First-principles data

beta-CoSn3 / r²SCAN / cell volume (64 atoms) 1347 Å³ / volume per atom 21.04 Å³
CuInAsCl in I2_12_12_1 / PET-MAD-S 1.6 (machine-learned potential) / volume of the unit cell 390.8 Å³ / number of atoms in the cell 16
Ta4W3Al in Pmmm / HSE / cell volume V 134.3 Å³ / number of formula units Z 1 / volume per atom 16.79 Å³
V3AgZn8 in P4/mmm / MACE-MPA-0 (machine-learned potential) / volume of the unit cell (12 atoms) 174.2 Å³
In3NAs2 in P3m1 / r2SCAN+D3(BJ)+SOC / cell volume 281.6 Å³ / number of formula units Z 2
Hf2SnSe5Te in Cm / rVV10 / unit cell volume 499.1 Å³ / number of atoms in the cell 18
SnOS in P4/nmm / PBE+D3(BJ) / unit cell volume (6 atoms) 93.80 Å³
antiferrodistortive strontium titanate / DFT-LDA / unit cell volume 229.8 Å³ / number of formula units Z 4